Computed values

## Ni₃Sb (space group I4/mmm)
r2SCAN results
E_compound − E_competing phases: 20 meV/atom

## Al₄HfGeSb (space group Pmm2)
r2SCAN results
E_compound − E_competing phases: 184 meV/atom
cohesive energy (E_coh): 4.02 eV per atom
electronic DOS g(EF): 0.38 per eV per atom

## RuCaSb₂Te₆ (space group P2/m)
r2SCAN results
E_compound − E_competing phases: 48 meV/atom
cohesive energy (E_coh): 3.23 eV per atom

## BiGa₂Sb (space group I4̄2d)
rev-vdW-DF2 results
remark: with spin-orbit coupling
E_compound − E_competing phases: 39 meV/atom

## HfSc₂N (space group P3m1)
r2SCAN results
E_compound − E_competing phases: 22 meV/atom
electronic DOS g(EF): 0.43 per eV per atom

## Ti3Pt2Au2C2 (space group R-3m)
r2SCAN results
remark: with spin-orbit coupling
E_compound − E_competing phases: 94 meV/atom